Computed values

The (110) surface of Zr2TiCu in P4/mmm (4.3 Å film) was studied in HSE06, where its density of states within about 0.2 eV of the Fermi energy equals 0.713 states/eV per atom.
Mg3Rh2Au in Cmmm was studied in LDA, where its density of states within about 0.2 eV of the Fermi energy equals 0.231 states/eV per atom.
Within r2SCAN, half-Heusler BiErNi is found to have a density of states within about 0.2 eV of the Fermi energy of 2.241 states/eV per atom, a mean Fermi speed of 0.225 10⁵ m/s, a spin polarization near the Fermi level of -98.29 %, a modulus of rigidity (Hill average) of 54.07 GPa, an E_Hill of 134.1 GPa and a stiffness matrix element C11 of 177.9 GPa.
YZr2N3 (yttrium zirconium nitride) in P-3m1, #164 was studied in vdW-DF-cx+U+SOC, where its density of states within about 0.2 eV of the Fermi energy equals 0.266 states/eV per atom.
ditungsten nitride in P63/mmc, #194 (+0.8% biaxial strain in the (0001) plane) was studied in OFR2, where its density of states within about 0.2 eV of the Fermi energy equals 0.652 states/eV per atom, its E_strain equals 3.334 meV/atom and its mean in-plane stress σ_∥ (positive = tensile) equals 5.710 GPa.
Within PBEsol, a (110) slab of intermetallic HfZrCoNi in Amm2, #38 (5.0 Å film) is found to have a density of states within about 0.2 eV of the Fermi energy of 0.877 states/eV per atom.
GeHf2SiY2 in P4mm, #99 was studied in LDA, where its density of states within about 0.2 eV of the Fermi energy equals 0.861 states/eV per atom.
Within GAM, a (010) slab of VTaO4 (vanadium tantalum oxide) in P21/c, #14 (9.4 Å film) is found to have a density of states within about 0.2 eV of the Fermi energy of 0.467 states/eV per atom, a spin polarization near the Fermi level of 100 % and a largest atomic spin magnetic moment of 1.991 Bohr magnetons.
A (11-20) slab of Zr6InC (zirconium indium carbide) in R-3, #148 (4.3 Å film) was studied in PBEsol, where its density of states within about 0.2 eV of the Fermi energy equals 1.034 states/eV per atom.
intermetallic Sr2Zn3Al in P-6m2, #187 was studied in PBEsol, where its density of states within about 0.2 eV of the Fermi energy equals 0.656 states/eV per atom.
NbV4Rh in F-43m (+3% uniaxial strain along [001]) was studied in LDA, where its density of states within about 0.2 eV of the Fermi energy equals 1.254 states/eV per atom, its E_strain equals 6.638 meV/atom and its applied uniaxial stress (σ > 0 for tension) equals 5.181 GPa.
Within optB88-vdW, La4Zn3Ga in R-3m is found to have a density of states within about 0.2 eV of the Fermi energy of 1.112 states/eV per atom.
Within WC, intermetallic Zr3Ni3Al2Ga in Amm2, #38 (on the lattice of Zr3Pt3Al2Ga) is found to have a density of states within about 0.2 eV of the Fermi energy of 0.532 states/eV per atom.
Within N12, Sc3AgIn2 in P4/mmm is found to have a density of states within about 0.2 eV of the Fermi energy of 0.878 states/eV per atom.
WIrO4 (tungsten iridium oxide) in Cmmm, #65 (-0.5% biaxial strain in the (100) plane) was studied in r2SCAN, where its density of states within about 0.2 eV of the Fermi energy equals 0.230 states/eV per atom, its E_strain equals 1.241 meV/atom and its mean in-plane stress σ_∥ (positive = tensile) equals -3.178 GPa.
Within WC, LiFeSe2 in I41/amd is found to have a density of states within about 0.2 eV of the Fermi energy of 0.963 states/eV per atom, a spin polarization near the Fermi level of -68.89 % and a largest atomic spin magnetic moment of 2.352 Bohr magnetons.